Crystal  Symmetry  Functional  Result
triclinic ferric arsenate (FeAsO4)  P-1  r²SCAN+U  G-modulus 29 GPa; Young's modulus E 68 GPa
orthorhombic Sc2PdCuAl4  Amm2  r2SCAN meta-GGA  G-modulus 68.5 GPa; Young's modulus E 170 GPa; Poisson's ratio 0.24; calculated density 4.56 g/cm3; bulk modulus −V(∂P/∂V) 109 GPa; universal anisotropy 0.64
tetragonal Hf3Cu4Sn4  I-42m  r2SCAN meta-GGA  G-modulus 59.0 GPa; Young's modulus E 149 GPa; Poisson's ratio 0.26; calculated density 9.18 g/cm3; bulk modulus −V(∂P/∂V) 104 GPa; universal anisotropy 0.01
hexagonal HfZrSbAs  P6_3mc  r2SCAN meta-GGA  G-modulus 64.3 GPa; Young's modulus E 163 GPa; Poisson's ratio 0.27; calculated density 8.79 g/cm3; bulk modulus −V(∂P/∂V) 117 GPa; universal anisotropy 1.1
NaLiAl2Te4  I-4  r2SCAN meta-GGA  G-modulus 10 GPa; Young's modulus E 27 GPa
hexagonal Pd6Sn2Sb  P-62m  r2SCAN meta-GGA  G-modulus 35.9 GPa; Young's modulus E 99.1 GPa; Poisson's ratio 0.38; calculated density 10.7 g/cm3; bulk modulus −V(∂P/∂V) 130 GPa; universal anisotropy 1.2
tetragonal Ti2Ni2InBi  I-42d  r2SCAN meta-GGA  G-modulus 63.9 GPa; Young's modulus E 164 GPa; Poisson's ratio 0.28; calculated density 8.35 g/cm3; bulk modulus −V(∂P/∂V) 124 GPa; universal anisotropy 0.04
hexagonal NbFeB  P-62m  r2SCAN meta-GGA  G-modulus 169 GPa; Young's modulus E 411 GPa
tetragonal ZrPt8  I4/mmm  r2SCAN meta-GGA  G-modulus 84.8 GPa; Young's modulus E 229 GPa; Poisson's ratio 0.35; calculated density 19.4 g/cm3; bulk modulus −V(∂P/∂V) 254 GPa; universal anisotropy 0.36
cubic ErMnNi4  F-43m  r2SCAN meta-GGA  G-modulus 64.7 GPa; Young's modulus E 170 GPa; Poisson's ratio 0.31; calculated density 9.48 g/cm3; bulk modulus −V(∂P/∂V) 153 GPa; universal anisotropy 0.11
inverse perovskite Lu3InN  -  r2SCAN meta-GGA  G-modulus 80 GPa; Young's modulus E 190 GPa
tetragonal Sr3CaF8  I4/mmm  r2SCAN meta-GGA  G-modulus 36.7 GPa; Young's modulus E 95.2 GPa; Poisson's ratio 0.30; calculated density 4.07 g/cm3; bulk modulus −V(∂P/∂V) 77.6 GPa; universal anisotropy 0.10
orthorhombic LaNi2In  Pmma  r2SCAN meta-GGA  G-modulus 28.2 GPa; Young's modulus E 75.8 GPa; Poisson's ratio 0.35; calculated density 7.97 g/cm3; bulk modulus −V(∂P/∂V) 80.8 GPa; universal anisotropy 5.4
C5H4CoNO3P  P21/c  r²SCAN+rVV10  G-modulus 11.1 GPa; Young's modulus E 28.9 GPa; Poisson's ratio 0.31; calculated density 2.28 g/cm3; bulk modulus −V(∂P/∂V) 23.6 GPa; universal anisotropy 2.4
orthorhombic C6H13ClN2  Cmc2_1  r²SCAN+rVV10  G-modulus 6.5 GPa; Young's modulus E 16.9 GPa; Poisson's ratio 0.30; calculated density 1.41 g/cm3; bulk modulus −V(∂P/∂V) 13.2 GPa; universal anisotropy 0.82
hexagonal Nb2FeAl3  P6_3/mmc  r2SCAN meta-GGA  G-modulus 110 GPa; Young's modulus E 268 GPa; Poisson's ratio 0.22; calculated density 5.91 g/cm3; bulk modulus −V(∂P/∂V) 158 GPa; universal anisotropy 0.00
monoclinic sodium monouranate (Na2UO4)  P2/m  r²SCAN+rVV10  G-modulus 30.3 GPa; Young's modulus E 74.6 GPa
triclinic NiCr2Ti3(PO4)6  P1  r²SCAN+U  G-modulus 55.1 GPa; Young's modulus E 145 GPa; Poisson's ratio 0.31; calculated density 3.30 g/cm3; bulk modulus −V(∂P/∂V) 127 GPa; universal anisotropy 0.26
orthorhombic cobalt ditelluride  -  r2SCAN meta-GGA  G-modulus 45 GPa; Young's modulus E 113 GPa
orthorhombic LiSrBi  Pnma  r²SCAN+rVV10  G-modulus 26.6 GPa; Young's modulus E 63.0 GPa; Poisson's ratio 0.19; calculated density 5.88 g/cm3; bulk modulus −V(∂P/∂V) 33.0 GPa; universal anisotropy 0.28
Zr8Rh3Ag  P4/mmm  r2SCAN meta-GGA  G-modulus 51.2 GPa; Young's modulus E 136 GPa; Poisson's ratio 0.33; calculated density 8.01 g/cm3; bulk modulus −V(∂P/∂V) 130 GPa; universal anisotropy 0.17
monoclinic Ba2AgSn2  C2/m  r2SCAN meta-GGA  G-modulus 16.8 GPa; Young's modulus E 42.6 GPa; Poisson's ratio 0.27; calculated density 5.84 g/cm3; bulk modulus −V(∂P/∂V) 28.5 GPa; universal anisotropy 0.93
monoclinic neodymium niobate  -  r2SCAN meta-GGA  G-modulus 49 GPa; Young's modulus E 130 GPa
W3Al4Ge2  C2  r2SCAN meta-GGA  G-modulus 108 GPa; Young's modulus E 272 GPa; Poisson's ratio 0.25; calculated density 9.90 g/cm3; bulk modulus −V(∂P/∂V) 182 GPa; universal anisotropy 0.68